DFT results

| Formula | Space group | Case | Method | Remark | Meta-GGA (r2SCAN) adsorption energy for *F [eV] |
|---|---|---|---|---|---|
| orthorhombic Zr3Ag4Zn2 | Cccm, orthorhombic | - | r²SCAN | −2.44 eV and −2.22 eV on other faces | -2.495 |
| orthorhombic ScHfAu4 | Cmmm, orthorhombic | slab: large | r²SCAN | - | -2.30 |